DFT results

According to r²SCAN+rVV10, Cs<sub>2</sub>KCa<sub>2</sub>Br<sub>7</sub> (cesium potassium calcium bromide) in I4/mmm has a quadrupole coupling size (K) of 0.243 MHz, a highest NQR line (K) of 0.122 MHz, a field gradient Vzz (Ca) of -0.43 ×10²¹ V/m², a field gradient's asymmetry (Ca) of 0.00, a quadrupole coupling size (Ca) of 0.420 MHz and a highest NQR line (Ca) of 0.090 MHz.
At the DFT (r2SCAN) level, 2H-LiTaS2 in P63/mmc shows a quadrupole coupling size (Ta) of 502 MHz, a highest NQR line (Ta) of 108 MHz, a field gradient Vzz (S) of -1.54 ×10²¹ V/m², a field gradient's asymmetry (S) of 0.00, a quadrupole coupling size (S) of 2.59 MHz and a highest NQR line (S) of 1.30 MHz.
At the DFT (r2SCAN) level, Sc<sub>3</sub>Ru<sub>3</sub>GeSi<sub>2</sub> in P-62m shows a quadrupole coupling size (Ru) of 104 MHz, a highest NQR line (Ru) of 30.1 MHz, a field gradient Vzz (Ge) of -0.22 ×10²¹ V/m², a field gradient's asymmetry (Ge) of 0.00, a quadrupole coupling size (Ge) of 1.03 MHz and a highest NQR line (Ge) of 0.172 MHz.
At the DFT (r2SCAN) level, Ba<sub>2</sub>AgTaO<sub>6</sub> (barium silver tantalum oxide) in Fm-3m shows a quadrupole coupling size (O) of 5.14 MHz and a highest NQR line (O) of 1.54 MHz.
According to DFT (r2SCAN), Sr<sub>2</sub>CaSiO in P4/mmm has a quadrupole coupling size (O) of 0.940 MHz and a highest NQR line (O) of 0.282 MHz.
At the DFT (r2SCAN) level, MnZnSb (manganese zinc antimonide) in P2<sub>1</sub>/m shows a quadrupole coupling size (Zn) of 7.39 MHz, a highest NQR line (Zn) of 2.12 MHz, a field gradient Vzz (Sb) of -9.51 ×10²¹ V/m², a field gradient's asymmetry (Sb) of 0.83, a quadrupole coupling size (Sb) of 125 MHz and a highest NQR line (Sb) of 34.0 MHz.
At the DFT (r2SCAN) level, intermetallic CaMg<sub>2</sub>Ga<sub>2</sub> in I4/mmm shows a quadrupole coupling size (Mg) of 2.97 MHz, a highest NQR line (Mg) of 0.891 MHz, a field gradient Vzz (Ga) of -3.68 ×10²¹ V/m², a field gradient's asymmetry (Ga) of 0.00, a quadrupole coupling size (Ga) of 15.2 MHz and a highest NQR line (Ga) of 7.60 MHz.
At the DFT (r2SCAN) level, BaCu2Ga3 in P6/mmm shows a quadrupole coupling size (Cu) of 7.00 MHz, a highest NQR line (Cu) of 3.50 MHz, a field gradient Vzz (Ga) of -4.67 ×10²¹ V/m², a field gradient's asymmetry (Ga) of 0.26, a quadrupole coupling size (Ga) of 19.3 MHz and a highest NQR line (Ga) of 9.76 MHz.
At the DFT (r2SCAN) level, Sr<sub>6</sub>N<sub>3</sub>H<sub>2</sub>Br in P-3m1 shows a quadrupole coupling size (Br) of 63.5 MHz and a highest NQR line (Br) of 31.7 MHz.
At the DFT (r2SCAN) level, TaNbGe (tantalum niobium germanide) in Fmmm shows a quadrupole coupling size (Nb) of 32.1 MHz, a highest NQR line (Nb) of 5.01 MHz, a field gradient Vzz (Ge) of 12.7 ×10²¹ V/m², a field gradient's asymmetry (Ge) of 0.00, a quadrupole coupling size (Ge) of 60.4 MHz and a highest NQR line (Ge) of 10.1 MHz.
At the DFT (r2SCAN) level, Ti<sub>6</sub>ZnAs<sub>2</sub> (titanium zinc arsenide) in P-62m shows a quadrupole coupling size (As) of 24.9 MHz and a highest NQR line (As) of 12.5 MHz.
According to DFT (r2SCAN), Ta2GaC in R-3m has a quadrupole coupling size (Ga) of 61.1 MHz, a highest NQR line (Ga) of 30.5 MHz, a field gradient Vzz (C) of 0.28 ×10²¹ V/m² and a field gradient's asymmetry (C) of 0.01.
At the DFT (r2SCAN) level, Y<sub>2</sub>HfTaN<sub>4</sub> (yttrium hafnium tantalum nitride) in P2/m shows a quadrupole coupling size (Ta) of 228 MHz and a highest NQR line (Ta) of 46.5 MHz.
At the DFT (r2SCAN) level, intermetallic LaRuRh<sub>2</sub>Ga<sub>4</sub> in R-3m shows a quadrupole coupling size (Ru) of 33.3 MHz, a highest NQR line (Ru) of 9.99 MHz, a field gradient Vzz (Rh) of -1.61 ×10²¹ V/m² and a field gradient's asymmetry (Rh) of 0.00.
At the DFT (r2SCAN) level, Ca2ZnAl2 in Immm shows a quadrupole coupling size (Zn) of 11.9 MHz, a highest NQR line (Zn) of 3.55 MHz, a field gradient Vzz (Al) of 0.75 ×10²¹ V/m², a field gradient's asymmetry (Al) of 0.46, a quadrupole coupling size (Al) of 2.66 MHz and a highest NQR line (Al) of 0.769 MHz.
According to r²SCAN+rVV10, TaSe<sub>2</sub>I<sub>2</sub> in C2/m has a quadrupole coupling size (I) of 680 MHz and a highest NQR line (I) of 186 MHz.